Computed values

With r²SCAN, we obtain for tetragonal Ni3CuZn2 (P4/mmm) a mean Bader atomic volume of nickel of 11.7 Å³, a mean Bader atomic volume of copper of 11.0 Å³ and a mean Bader atomic volume of zinc of 11.0 Å³.
With r²SCAN, we obtain for tetragonal Sc2Zn2In (P4/mbm) a mean Bader atomic volume of scandium of 12.5 Å³, a mean Bader atomic volume of zinc of 21.9 Å³ and a mean Bader atomic volume of indium of 27.7 Å³.
With r²SCAN, we obtain for PrNi2Sb2 (P4/nmm) a mean Bader atomic volume of praseodymium of 21.0 Å³, a mean Bader atomic volume of nickel of 15.2 Å³ and a mean Bader atomic volume of antimony of 24.1 Å³.
Calculations on orthorhombic K2CdO2 (Pbcn) with r²SCAN yield a mean Bader atomic volume of potassium of 20.1 Å³, a mean Bader atomic volume of cadmium of 19.2 Å³ and a mean Bader atomic volume of oxygen of 18.0 Å³.
Calculations on AlTaO4 (I41/a) with r²SCAN yield a mean Bader atomic volume of aluminum of 3.4 Å³, a mean Bader atomic volume of tantalum of 8.6 Å³ and a mean Bader atomic volume of oxygen of 11.3 Å³.
Calculations on cubic BaOsO3 (Pm-3m) with r²SCAN yield a mean Bader atomic volume of barium of 20.4 Å³, a mean Bader atomic volume of osmium of 11.5 Å³ and a mean Bader atomic volume of oxygen of 11.2 Å³.
Calculations on monoclinic Au5Ga (P21/m) with r²SCAN yield a mean Bader atomic volume of gold of 18.5 Å³ and a mean Bader atomic volume of gallium of 12.5 Å³.
Calculations on tetragonal Zr5Te4 (I4/m) with r²SCAN yield a mean Bader atomic volume of zirconium of 17.9 Å³ and a mean Bader atomic volume of tellurium of 34.9 Å³.